{"formula": "AuP", "sg": "Imma", "xc": "r²SCAN + SOC", "remark": "The undoped crystal's own electrons and holes change the coefficient by 10 μV/K or more up to 10¹⁸ per cm³ at 600 K and up to 10¹⁹ at 900 K, and the second set's often at heavier doping and lower temperature too. Those values hang on the gap, and on giving electrons and holes the same relaxation time. r2SCAN usually makes a gap too narrow. HSE06 gives these bands a gap of 1.19 eV", "undoped conductivity σ along lattice vector a divided by scattering time τ at 600 K [×10¹⁸ per Ω m s]": 0.011, "undoped conductivity σ along lattice vector a divided by scattering time τ at 900 K [×10¹⁸ per Ω m s]": 0.25, "relaxation-time-normalized electrical conductivity of the undoped crystal parallel to the b axis at 600 K [×10¹⁸ per Ω m s]": 0.0076, "relaxation-time-normalized electrical conductivity of the undoped crystal parallel to the b axis at 900 K [×10¹⁸ per Ω m s]": 0.17, "undoped electrical conductivity over relaxation time along the c axis at 600 K [×10¹⁸ per Ω m s]": 0.0034, "undoped electrical conductivity over relaxation time along the c axis at 900 K [×10¹⁸ per Ω m s]": 0.078}
{"formula": "Cu₂ZnGeTe₄", "sg": "I4̄2m, No. 121", "xc": "r²SCAN + SOC", "remark": "The undoped crystal's own electrons and holes change the coefficient by 10 μV/K or more up to 10²⁰ per cm³ at 300 K, up to 10²⁰ at 600 K and up to 10²⁰ at 900 K, and the second set's often at heavier doping and lower temperature too. Those values, of which some even have their sign reversed, hang on the overlap, and on giving electrons and holes the same relaxation time. r2SCAN can close a real gap. HSE06 gives these bands a gap of 0.22 eV", "undoped conductivity σ along lattice vector a divided by scattering time τ at 300 K [×10¹⁸ per Ω m s]": 11, "undoped conductivity σ along lattice vector a divided by scattering time τ at 600 K [×10¹⁸ per Ω m s]": 13, "undoped conductivity σ along lattice vector a divided by scattering time τ at 900 K [×10¹⁸ per Ω m s]": 16, "undoped electrical conductivity over relaxation time along the c axis at 300 K [×10¹⁸ per Ω m s]": 9.0, "undoped electrical conductivity over relaxation time along the c axis at 600 K [×10¹⁸ per Ω m s]": 11, "undoped electrical conductivity over relaxation time along the c axis at 900 K [×10¹⁸ per Ω m s]": 13}
{"formula": "CuNbO3", "sg": "P21/c", "xc": "r²SCAN + SOC", "remark": "The undoped crystal's own electrons and holes change the coefficient by 10 μV/K or more up to 10¹⁸ per cm³ at 600 K and up to 10²⁰ at 900 K, and the second set's often at heavier doping and lower temperature too. Those values, of which some even have their sign reversed, hang on the gap, and on giving electrons and holes the same relaxation time. r2SCAN usually makes a gap too narrow. HSE06 gives these bands a gap of 1.80 eV", "σ/τ (undoped, 600 K) [×10¹⁸ per Ω m s]": 0.0056, "σ/τ (undoped, 900 K) [×10¹⁸ per Ω m s]": 0.15}
{"formula": "NbSe₂Cl₂", "sg": "P1̄, No. 2", "xc": "HSE06 + SOC", "intrinsic electrical conductivity in the most conductive direction divided by the relaxation time at 900 K [×10¹⁸ per Ω m s]": 0.00020, "relaxation-time-normalized conductivity at 900 K (undoped, second-highest principal value) [×10¹⁸ per Ω m s]": 0.00012, "undoped conductivity-to-relaxation-time ratio in the third most conductive principal direction at 900 K [×10¹⁸ per Ω m s]": 3.9e-05}
{"formula": "Pt₃Si", "sg": "C2/m, No. 12", "xc": "r²SCAN + SOC", "remark": "The undoped crystal's own electrons and holes change the coefficient by 10 μV/K or more up to 10²¹ per cm³ at 300 K, up to 10²¹ at 600 K and up to 10²¹ at 900 K, and the second set's often at heavier doping and lower temperature too. Those values hang on the overlap, and on giving electrons and holes the same relaxation time", "σ/τ (undoped, 300 K) [×10¹⁸ per Ω m s]": 67, "σ/τ (undoped, 600 K) [×10¹⁸ per Ω m s]": 76, "σ/τ (undoped, 900 K) [×10¹⁸ per Ω m s]": 87}
{"formula": "molybdenum digermanide", "sg": "Pnma, No. 62", "xc": "r²SCAN + SOC", "remark": "The undoped crystal's own electrons and holes change the coefficient by 10 μV/K or more up to 10²¹ per cm³ at 300 K, up to 10²¹ at 600 K and up to 10²¹ at 900 K, and the second set's often at heavier doping and lower temperature too. Those values, of which some even have their sign reversed, hang on the overlap, and on giving electrons and holes the same relaxation time", "undoped conductivity σ along lattice vector a divided by scattering time τ at 300 K [×10¹⁸ per Ω m s]": 29, "undoped conductivity σ along lattice vector a divided by scattering time τ at 600 K [×10¹⁸ per Ω m s]": 33, "undoped conductivity σ along lattice vector a divided by scattering time τ at 900 K [×10¹⁸ per Ω m s]": 38, "relaxation-time-normalized electrical conductivity of the undoped crystal parallel to the b axis at 300 K [×10¹⁸ per Ω m s]": 32, "relaxation-time-normalized electrical conductivity of the undoped crystal parallel to the b axis at 600 K [×10¹⁸ per Ω m s]": 35, "relaxation-time-normalized electrical conductivity of the undoped crystal parallel to the b axis at 900 K [×10¹⁸ per Ω m s]": 39}
{"formula": "NiHf₂S₄", "sg": "Cm, No. 8", "xc": "r²SCAN + SOC", "remark": "The undoped crystal's own electrons and holes change the coefficient by 10 μV/K or more up to 10¹⁸ per cm³ at 300 K, up to 10¹⁹ at 600 K and up to 10²⁰ at 900 K, and the second set's often at heavier doping and lower temperature too. Those values, of which some even have their sign reversed, hang on the gap, and on giving electrons and holes the same relaxation time. r2SCAN usually makes a gap too narrow. HSE06 gives these bands a gap of 0.88 eV", "σ/τ (undoped, 300 K) [×10¹⁸ per Ω m s]": 0.012, "σ/τ (undoped, 600 K) [×10¹⁸ per Ω m s]": 0.46, "σ/τ (undoped, 900 K) [×10¹⁸ per Ω m s]": 2.0}
{"formula": "monoclinic cobalt diarsenide", "xc": "r²SCAN + SOC", "remark": "The undoped crystal's own electrons and holes change the coefficient by 10 μV/K or more up to 10¹⁸ per cm³ at 300 K, up to 10²⁰ at 600 K and up to 10²⁰ at 900 K, and the second set's often at heavier doping and lower temperature too. Those values, of which some even have their sign reversed, hang on the gap, and on giving electrons and holes the same relaxation time. r2SCAN usually makes a gap too narrow. HSE06 gives these bands a gap of 0.28 eV", "intrinsic electrical conductivity in the most conductive direction divided by the relaxation time at 300 K [×10¹⁸ per Ω m s]": 0.051, "intrinsic electrical conductivity in the most conductive direction divided by the relaxation time at 600 K [×10¹⁸ per Ω m s]": 1.8, "intrinsic electrical conductivity in the most conductive direction divided by the relaxation time at 900 K [×10¹⁸ per Ω m s]": 7.4, "relaxation-time-normalized conductivity at 300 K (undoped, second-highest principal value) [×10¹⁸ per Ω m s]": 0.027, "relaxation-time-normalized conductivity at 600 K (undoped, second-highest principal value) [×10¹⁸ per Ω m s]": 0.85, "relaxation-time-normalized conductivity at 900 K (undoped, second-highest principal value) [×10¹⁸ per Ω m s]": 3.4}